Computed values

[RPBE] GaAs [P63/mmc]: volume of the conventional unit cell (Z = 2) = 83.46 Å³
[r2SCAN+rVV10] In4Te3Se [P2/c]: volume of the conventional unit cell = 454.4 Å³, number of formula units Z = 2
[SG4] InGa2Sb3 [I-4m2]: volume of the conventional unit cell (12 atoms) = 364.4 Å³
[SevenNet-0 (machine-learned potential)] YBiO2F2 [P-4m2]: volume of the conventional unit cell = 86.36 Å³, number of atoms in the cell = 6
[r2SCAN+rVV10] Hg3SnO2F6 [P-3m1]: volume of the conventional unit cell = 208.8 Å³, number of atoms in the cell = 12
[SG4] Sn3PbTe4 [Pm-3m]: volume of the conventional unit cell (Z = 1) = 249.2 Å³
[PBE+D3] wurtzite GaP [P63mc]: volume of the conventional unit cell = 83.35 Å³, number of formula units Z = 2
[PBE] Ti3Mo2Al3 [Pn-3m]: volume of the conventional unit cell (16 atoms) = 253.4 Å³
[PBE] SrCO3 [Pmmn]: volume of the conventional unit cell (Z = 2) = 151.1 Å³, volume per atom = 15.11 Å³
[r2SCAN] Li2PrTbO2Se2 [P4mm]: volume of the conventional unit cell = 142.7 Å³, number of formula units Z = 1
[r2SCAN] beta-tridymite SiO2 [P63/mmc]: volume of the conventional unit cell = 202.8 Å³, number of atoms in the cell = 12
[PBEsol] Ga3Al2PAs4 [R3m]: volume of the conventional unit cell (hexagonal axes, 30 atoms) = 666.2 Å³, volume per atom = 22.21 Å³
[r2SCAN] ScGeSi [Cmcm]: volume of the conventional unit cell (Z = 4) = 212.2 Å³
[MS0] IrSb2 [Fm-3m]: volume of the conventional unit cell (12 atoms) = 262.9 Å³, volume per atom = 21.91 Å³
[LDA] YCd2Ge2 [P-3m1]: volume of the conventional unit cell (Z = 1) = 109.0 Å³, volume per atom = 21.79 Å³
[HSE06] Th2S3 [Pnma]: volume of the conventional unit cell = 462.6 Å³, number of formula units Z = 4
[r2SCAN] Cs3BaAsI2 [P-6m2]: volume of the conventional unit cell (7 atoms) = 369.5 Å³, volume per atom = 52.79 Å³
[r2SCAN+D3(BJ)-ATM] W3ReS5Se3 [P3m1]: volume of the conventional unit cell (Z = 1) = 230.2 Å³, volume per atom = 19.19 Å³
[PBEsol] ZrIrFe [Imma]: volume of the conventional unit cell = 182.7 Å³, number of formula units Z = 4, volume per atom = 15.23 Å³
[r2SCAN] Cr2CoGa [P4/mmm]: volume of the conventional unit cell = 695.5 Å³, number of atoms in the cell = 56, volume per atom = 12.42 Å³
[SevenNet-l3i5 (machine-learned potential)] Sr2AgMg [Amm2]: volume of the conventional unit cell = 280.2 Å³, number of formula units Z = 2
[r2SCAN+rVV10] cubic MoF6: volume of the conventional unit cell (14 atoms) = 245.6 Å³
[r2SCAN] Sr2CaIn2Sb4 [C2/m]: volume of the conventional unit cell (18 atoms) = 588.4 Å³
[PBEsol] Hf7SiC2N2 [Pmm2]: volume of the conventional unit cell = 182.2 Å³, number of atoms in the cell = 12